Calculated properties

Cs3IO5 [Cmcm, #63] by DFT (r2SCAN) → gap slope with pressure 24.4 meV/GPa, calculated gap slope with log volume -0.67 eV, calculated least direct gap slope with log volume -0.67 eV, hydrostatic bulk modulus 27.7 GPa
ZrLi4F8 [Pnma, #62] by DFT (r2SCAN) → gap slope with pressure 27.4 meV/GPa, calculated gap slope with log volume -1.86 eV, calculated least direct gap slope with log volume -1.86 eV, hydrostatic bulk modulus 67.7 GPa
Zn2SrN2 [P-3m1, #164] by DFT (r2SCAN) → gap slope with pressure 38.0 meV/GPa, calculated gap slope with log volume -4.64 eV, calculated least direct gap slope with log volume -4.64 eV, hydrostatic bulk modulus 122 GPa
FeTeS [Pmn21, #31] by DFT (r2SCAN) → gap slope with pressure -1.9 meV/GPa, calculated gap slope with log volume 0.22 eV, calculated least direct gap slope with log volume -1.12 eV, hydrostatic bulk modulus 116 GPa
NbCoLaCaO6 [Pc, #7] by r²SCAN+U → gap slope with pressure -19.6 meV/GPa, calculated gap slope with log volume 3.10 eV, calculated least direct gap slope with log volume 3.17 eV, log moment slope with log volume 0.01, hydrostatic bulk modulus 158 GPa
AgTbBaTe3 [Cmcm, #63] by r²SCAN+rVV10 (remark: 4f levels left out) → gap slope with pressure -55.1 meV/GPa, calculated gap slope with log volume 2.24 eV, calculated least direct gap slope with log volume 1.08 eV, hydrostatic bulk modulus 40.6 GPa
ZnSr2O3 [C2/c, #15] by DFT (r2SCAN) → gap slope with pressure 37.2 meV/GPa, calculated gap slope with log volume -3.16 eV, calculated least direct gap slope with log volume -3.16 eV, hydrostatic bulk modulus 84.8 GPa
Ca2Sb2O2Se3 [C2/m, #12] by DFT (r2SCAN) → gap slope with pressure -96.8 meV/GPa, calculated gap slope with log volume 4.07 eV, calculated least direct gap slope with log volume 1.27 eV, hydrostatic bulk modulus 42.0 GPa
CoP2F12 [P-1, #2] by r²SCAN+U+rVV10 → gap slope with pressure -11.8 meV/GPa, calculated gap slope with log volume 0.33 eV, calculated least direct gap slope with log volume 0.12 eV, log moment slope with log volume -0.01, hydrostatic bulk modulus 28.2 GPa